## CaCu3Sn4O12 [Im-3]
r2SCAN+U results
bulk modulus K: 202 GPa

## CaPdSi2 [Cmcm]
r²SCAN results
bulk modulus K: 96 GPa

## Mn2FeS3 [P4/nmm]
r²SCAN results
bulk modulus K: 63 GPa

## ordered In0.25Ga0.75N [Cm]
r²SCAN results
bulk modulus K: 177 GPa

## YCuTe2 [P3m1]
r2SCAN+rVV10 results
bulk modulus K: 57 GPa

## kambaldaite (NaNi4(CO3)3(OH)3·3H2O)
r2SCAN+U+rVV10 results
bulk modulus K: 71 GPa

## ZrPdSi [P63mc]
PET-OMat-S (machine-learned potential) results
bulk modulus K: 141 GPa

## NaAgAlF6 [C2]
HSE06 results
bulk modulus K: 33 GPa

## Au3TaSe4 [P-43m]
r2SCAN+rVV10 results
bulk modulus K: 35 GPa

## Ba2Sr2Mg [I4/mmm]
r²SCAN results
bulk modulus K: 12 GPa

## AgCu7 [Fm-3m]
PBEsol results
bulk modulus K: 159 GPa

## MgRu4Si3 [P4/mmm]
r²SCAN results
bulk modulus K: 243 GPa